DFT results

formula	symmetry	case	functional	remark	result
Ag3PO4	C2/c	conduction electrons	HSE06 + SOC	-	Seebeck coefficient at 300 K and a carrier concentration of 1e+18 cm⁻³ -419 μV K⁻¹; Seebeck coefficient at 300 K and a carrier concentration of 1e+19 cm⁻³ -226 μV K⁻¹; Seebeck coefficient at 300 K and a carrier concentration of 1e+20 cm⁻³ -76 μV K⁻¹
SnGe2F8	C2/m	p-type carriers	r2SCAN + SOC	-	Seebeck coefficient at 300 K and a carrier concentration of 1e+18 cm⁻³ 724 μV K⁻¹; Seebeck coefficient at 300 K and a carrier concentration of 1e+19 cm⁻³ 526 μV K⁻¹; Seebeck coefficient at 300 K and a carrier concentration of 1e+20 cm⁻³ 328 μV K⁻¹; Seebeck coefficient at 300 K and a carrier concentration of 1e+21 cm⁻³ 140 μV K⁻¹
C2H9NO6P2	P-1	p-type carriers	HSE06 + SOC	-	Seebeck coefficient at 300 K and a carrier concentration of 1e+18 cm⁻³ 674 μV K⁻¹; Seebeck coefficient at 300 K and a carrier concentration of 1e+19 cm⁻³ 476 μV K⁻¹; Seebeck coefficient at 300 K and a carrier concentration of 1e+20 cm⁻³ 280 μV K⁻¹; Seebeck coefficient at 300 K and a carrier concentration of 1e+21 cm⁻³ 105 μV K⁻¹
Zn2Sn2SbP3	C2	holes	HSE06 + SOC	-	Seebeck coefficient at 300 K and a carrier concentration of 1e+18 cm⁻³ 366 μV K⁻¹; Seebeck coefficient at 300 K and a carrier concentration of 1e+19 cm⁻³ 191 μV K⁻¹; Seebeck coefficient at 300 K and a carrier concentration of 1e+20 cm⁻³ 92 μV K⁻¹; Seebeck coefficient at 300 K and a carrier concentration of 1e+21 cm⁻³ 38 μV K⁻¹
Ag2IF·H2O	P21	conduction electrons	r2SCAN + SOC	-	Seebeck coefficient at 300 K and a carrier concentration of 1e+18 cm⁻³ -332 μV K⁻¹; Seebeck coefficient at 300 K and a carrier concentration of 1e+19 cm⁻³ -150 μV K⁻¹; Seebeck coefficient at 300 K and a carrier concentration of 1e+20 cm⁻³ -42 μV K⁻¹
AuInSnSe3	Cmcm	p-type carriers	r2SCAN + SOC	The undoped crystal's own electrons and holes change the coefficient by 10 μV/K or more up to 10¹⁹ per cm³ at 600 K and up to 10¹⁹ at 900 K, and the second set's often at heavier doping and lower temperature too. Those values hang on the gap, and on giving electrons and holes the same relaxation time. r2SCAN usually makes a gap too narrow. HSE06 gives these bands a gap of 0.63 eV	Seebeck coefficient at 300 K and a carrier concentration of 1e+18 cm⁻³ 435 μV K⁻¹; Seebeck coefficient at 300 K and a carrier concentration of 1e+19 cm⁻³ 243 μV K⁻¹; Seebeck coefficient at 300 K and a carrier concentration of 1e+20 cm⁻³ 89 μV K⁻¹; Seebeck coefficient at 300 K and a carrier concentration of 1e+21 cm⁻³ 17 μV K⁻¹
NaAlGe	P4/nmm	p-type carriers	r2SCAN + SOC	The undoped crystal's own electrons and holes change the coefficient by 10 μV/K or more up to 10²⁰ per cm³ at 300 K, up to 10²¹ at 600 K and up to 10²¹ at 900 K, and the second set's often at heavier doping and lower temperature too. Those values hang on the overlap, and on giving electrons and holes the same relaxation time. r2SCAN can close a real gap. HSE06 gives these bands no gap	Seebeck coefficient at 300 K and a carrier concentration of 1e+18 cm⁻³ 36 μV K⁻¹; Seebeck coefficient at 300 K and a carrier concentration of 1e+19 cm⁻³ 37 μV K⁻¹; Seebeck coefficient at 300 K and a carrier concentration of 1e+20 cm⁻³ 43 μV K⁻¹; Seebeck coefficient at 300 K and a carrier concentration of 1e+21 cm⁻³ 35 μV K⁻¹
Cs2SnI6 double perovskite	-	conduction electrons	r2SCAN + SOC	The undoped crystal's own electrons and holes change the coefficient by 10 μV/K or more up to 10¹⁸ per cm³ at 300 K, up to 10¹⁹ at 600 K and up to 10¹⁹ at 900 K, and the second set's often at heavier doping and lower temperature too. Those values hang on the gap, and on giving electrons and holes the same relaxation time. r2SCAN usually makes a gap too narrow. HSE06 gives these bands a gap of 0.64 eV	Seebeck coefficient at 300 K and a carrier concentration of 1e+18 cm⁻³ -304 μV K⁻¹; Seebeck coefficient at 300 K and a carrier concentration of 1e+19 cm⁻³ -143 μV K⁻¹; Seebeck coefficient at 300 K and a carrier concentration of 1e+20 cm⁻³ -43 μV K⁻¹